r2SCAN+rVV10 predicts that Sr3AlAs3 (space group Pnma) has an effective mass of electrons along the crystallographic b axis of 0.17 m_e, a conduction-band effective mass along a of 0.76 m_e and an electron effective mass along c of 1.4 m_e.
r2SCAN+rVV10 predicts that C4H14CdCl4N2 (space group P2_1/c, no. 14) has an effective mass of electrons at an angle of 6° to the crystallographic c axis of 0.60 m_e, an effective mass of electrons along the crystallographic b axis of 0.64 m_e and a mn* at 6° to the bc-plane normal of 2.4 m_e.
DFT (r2SCAN) predicts that Ca2P4Ru (space group Pbca, no. 61) has an electron effective mass along c of 0.22 m_e, an effective mass of electrons along the crystallographic b axis of 0.55 m_e and a conduction-band effective mass along a of 1.9 m_e.
r2SCAN+rVV10 gives MgTe2Zn (space group Cm, no. 8) an effective mass of electrons along the crystallographic b axis of 0.17 m_e, an electron effective mass at 14° from the a axis of 0.18 m_e and an electron effective mass at 14° from the normal to the ab plane of 0.25 m_e.